First-principles data

formula, space group, functional, result
ordered AlAs0.625Sb0.375, R3m, DFT-PBEsol, "unit cell volume (hexagonal axes, 48 atoms) 1206 Å³; volume per atom 25.13 Å³"
HfO2, Pca21, DFT (r2SCAN), unit cell volume 133.5 Å³; number of formula units Z 4
RuRh3, P6_3/mmc, DFT (r2SCAN), cell volume (Z = 2) 109.4 Å³
Zn2SiGeN4, Pc, DFT-PBE, unit-cell volume 179.8 Å³; number of formula units Z 2
Mg2Ti3Nb4N9, Fm-3m, DFT (r2SCAN), conventional cell volume 2197 Å³; number of formula units Z 12; volume per atom 10.17 Å³
YHgPb, P63mc, DFT-PBEsol, cell volume V 153.3 Å³; number of atoms in the cell 6; volume per atom 25.54 Å³
USnTe4, Cmc2_1, r2SCAN+rVV10, conventional cell volume (24 atoms) 784.1 Å³; volume per atom 32.67 Å³
LuPt5, Cmmm, DFT (r2SCAN), unit-cell volume (12 atoms) 195.0 Å³
Zr4AsSe2S3, C2/m, DFT (r2SCAN), cell volume 443.0 Å³; number of atoms in the cell 20; volume per atom 22.15 Å³
LiAg3Cd2Ge2S4Se4, C2, DFT-PBEsol, conventional cell volume (32 atoms) 752.3 Å³; volume per atom 23.51 Å³
ZnPtF6, R-3, DFT-PBE, cell volume (hexagonal axes) 319.9 Å³; number of formula units Z 3
Li4Sr3Ge2N6, C2/m, SevenNet-0 (machine-learned potential), unit cell volume (Z = 2) 397.5 Å³; volume per atom 13.25 Å³
ordered CaTe0.2S0.8, I4/mmm, DFT (r2SCAN), cell volume V 502.2 Å³; number of atoms in the cell 20; volume per atom 25.11 Å³
Ti2N2FBr, Pmm2, LDA+U, cell volume (Z = 1) 85.85 Å³; volume per atom 14.31 Å³
Cu3GaO6, Cmmm, DFT (r2SCAN), unit cell volume 195.4 Å³; number of atoms in the cell 20
Mn2AuIn, P4/mmm, DFT-PBEsol, conventional cell volume (4 atoms) 64.81 Å³
Cm2CF2, P-3m1, DFT (r2SCAN), unit cell volume (5 atoms) 81.50 Å³
spinel MgTi2S4, Fd-3m, DFT (r2SCAN), unit-cell volume (Z = 8) 1109 Å³
ScIn2Al3N6, P3m1, MACE-MPA-0 (machine-learned potential), volume of the unit cell (12 atoms) 155.6 Å³
YSb2O4Cl, P4/mmm, WC, unit cell volume 121.2 Å³; number of atoms in the cell 8; volume per atom 15.15 Å³
β-iron(II) sulphate, -, PBE+U, volume of the unit cell (24 atoms) 300.5 Å³; volume per atom 12.52 Å³
Ba4Sn3O10, Cmce, DFT (r2SCAN), unit cell volume (Z = 4) 1112 Å³
GaInAsSb, P3m1, PBE0+SOC, unit-cell volume 343.9 Å³; number of formula units Z 3
Au2SnSb, P4/mmm, MS-PBEl, cell volume V 90.77 Å³; number of formula units Z 1; volume per atom 22.69 Å³
La4GaTe3, P2/c, r2SCAN+rVV10, volume of the conventional unit cell 536.0 Å³; number of atoms in the cell 16
Ti3Pd2Al3, Immm, DFT (r2SCAN), volume of the conventional unit cell (Z = 2) 249.0 Å³
Li2MnF4, P4_122, r2SCAN+U, cell volume (28 atoms) 304.1 Å³
Hf3Zr3N6S2O, Cm, DFT-PBEsol, cell volume 395.3 Å³; number of atoms in the cell 30
Ga2NP, P3m1, DFT-PBEsol, volume of the unit cell (8 atoms) 123.9 Å³
PtCuTi, F-43m, EAM (force field), volume of the conventional unit cell (12 atoms) 193.3 Å³; volume per atom 16.11 Å³
Sc4Tc2AlSi, P4/mmm, DFT (r2SCAN), unit cell volume (Z = 1) 139.5 Å³; volume per atom 17.44 Å³
CoI2 (cobaltous iodide), C2, r2SCAN+U, cell volume 2450 Å³; number of formula units Z 12